When electrons in the conduction band of KClO$_4$ (space group Pnma) is calculated with HSE06 with spin–orbit coupling, the highest power factor over relaxation time (300 K) is 3.1 ×10¹⁰ W/(m K² s), the highest power factor over relaxation time (600 K) is 8.6 ×10¹⁰ W/(m K² s) and the highest power factor over relaxation time (900 K) is 15 ×10¹⁰ W/(m K² s).
When RhZnRbF$_6$ (space group Imma) is calculated with r2SCAN, the electron density of states mass is 5.0 m_e, the effective density of conduction states at 300 K is 2.8e+20 per cm³, the distance to the next conduction band is 0.78 eV, the hole mass is 5.6 m_e, the hole density of states mass is 9.8 m_e and the effective density of valence states at 300 K is 7.7e+20 per cm³.